{"compound": "NaHgSbSe4", "space_group": "I-4", "method": "r2SCAN meta-GGA", "conventional cell volume [Å³]": 464.6, "number of formula units Z": 2, "volume per atom [Å³]": 33.19}
{"compound": "HfZrSn2O8", "space_group": "P2", "method": "MACE-MPA-0 (machine-learned potential)", "conventional cell volume (12 atoms) [Å³]": 149.8}
{"compound": "Na2AsInTe4", "space_group": "P2/m", "method": "MACE-MPA-0 (machine-learned potential)", "conventional cell volume (Z = 1) [Å³]": 238.9}
{"compound": "Ba6Pd5O15", "space_group": "R32", "method": "PET-OMat-S (machine-learned potential)", "conventional cell volume (hexagonal axes, Z = 3) [Å³]": 1244}
{"compound": "EuSbO4", "space_group": "P21/c", "method": "r2SCAN meta-GGA", "conventional cell volume (Z = 4) [Å³]": 309.6, "volume per atom [Å³]": 12.90}
{"compound": "InTaS2Se2", "space_group": "Pm", "method": "PET-OMat-S+D3(BJ) (machine-learned potential)", "conventional cell volume [Å³]": 137.3, "number of atoms in the cell": 6, "volume per atom [Å³]": 22.89}
{"compound": "W2HfS6", "space_group": "P3m1", "method": "PBE+D3(BJ)", "conventional cell volume [Å³]": 165.6, "number of atoms in the cell": 9}
{"compound": "Ni3Ag2Cu7", "space_group": "P-4m2", "method": "PET-OMat-S (machine-learned potential)", "conventional cell volume (Z = 1) [Å³]": 149.7}
{"compound": "TiAu2Al", "space_group": "Fm-3m", "method": "r2SCAN meta-GGA", "conventional cell volume [Å³]": 263.4, "number of formula units Z": 4, "volume per atom [Å³]": 16.47}
{"compound": "CH3SiNO", "space_group": "Pnma", "method": "rVV10", "conventional cell volume (Z = 4) [Å³]": 341.0}
{"compound": "K2AgVSe4", "space_group": "Fddd", "method": "r2SCAN+rVV10", "conventional cell volume (Z = 8) [Å³]": 1792}
{"compound": "Ag2InAlTe4", "space_group": "I-4", "method": "r2SCAN+rVV10", "conventional cell volume [Å³]": 510.1, "number of formula units Z": 2, "volume per atom [Å³]": 31.88}
{"compound": "Rh2CoNi5Ag4", "space_group": "P1", "method": "DFT (PBEsol)", "conventional cell volume [Å³]": 157.3, "number of formula units Z": 1}
{"compound": "wurtzite GaAs", "space_group": "P63mc", "method": "DFT (PBEsol)", "conventional cell volume [Å³]": 90.64, "number of formula units Z": 2}
{"compound": "Cs2RbAl3Si3", "space_group": "P63/mcm", "method": "r2SCAN meta-GGA", "conventional cell volume (18 atoms) [Å³]": 576.5}
{"compound": "In", "space_group": "P4132", "method": "r2SCAN+rVV10", "conventional cell volume [Å³]": 527.3, "number of atoms in the cell": 20}
{"compound": "alpha-PbO2-type SnO2", "space_group": "Pbcn", "method": "DFT (PBEsol)", "conventional cell volume (Z = 4) [Å³]": 143.6, "volume per atom [Å³]": 11.97}
{"compound": "CsTl2O2F3", "space_group": "R-3m", "method": "r2SCAN+rVV10", "conventional cell volume (hexagonal axes) [Å³]": 458.9, "number of formula units Z": 3, "volume per atom [Å³]": 19.12}
{"compound": "Ag2CdSnTe3Se", "space_group": "Cm", "method": "r2SCAN meta-GGA", "conventional cell volume (16 atoms) [Å³]": 517.7, "volume per atom [Å³]": 32.35}
{"compound": "CsYSTe", "space_group": "R3m", "method": "r2SCAN meta-GGA", "conventional cell volume (hexagonal axes) [Å³]": 408.6, "number of formula units Z": 3}
{"compound": "ordered Sn0.125Ge0.875", "space_group": "Pmm2", "method": "r2SCAN meta-GGA", "conventional cell volume [Å³]": 194.2, "number of atoms in the cell": 8}
{"compound": "GeAs4S7", "space_group": "P-3m1", "method": "DFT-LDA", "conventional cell volume [Å³]": 227.6, "number of formula units Z": 1}
{"compound": "La2WO6", "space_group": "C2/c", "method": "r2SCAN meta-GGA", "conventional cell volume (72 atoms) [Å³]": 1058, "volume per atom [Å³]": 14.70}
{"compound": "NbNiCu2", "space_group": "Pmmn", "method": "optB86b-vdW", "conventional cell volume (Z = 2) [Å³]": 103.7}